DFT results

With r2SCAN+rVV10 with HSE06 band edges, we obtain for a PtSi(101)/Bi2Se3(0001) Schottky contact (remark: this method failed a lab check: a barrier's change between two metals on one substrate) a barrier height ΦBp of 1.00 eV.
Calculations on amorphous Ti0.8Ca0.2O1.8 on GaN with r2SCAN with hybrid band edges (remark: a learned potential made the glass) yield a valence-band edge of the semiconductor above that of the insulator of 0.932 eV.